DFT results

| Compound | Space group | Functional | Remark | Net moment [μB/formula unit] |
|---|---|---|---|---|
| K3Na2AgF9 | C2/m | DFT (r2SCAN) | - | 1.00 |
| Ba3CoCrO6 | R-3c | DFT (r2SCAN) | another spin order may be lower | 3.00 |
| Mg2Co2Ir2O9 | P-3c1 | PBE+U | another spin order may be lower | 2.00 |
| manganese aluminum (MnAl) | Pm-3m | DFT (PBE) | another spin order may be lower | 1.87 |
| Y2Ni2Sn | Immm | DFT (r2SCAN) | - | 0.00 |
| Cs2SnBr6 | P-3m1 | r²SCAN+rVV10 | - | 0.00 |
| ScNb2O6 | P21/c | DFT (r2SCAN) | the magnetic order is undecided | 0.94 |
| RhAg2F8 | C2/m | HISS | other calculations of this phase find no net moment | 3.00 |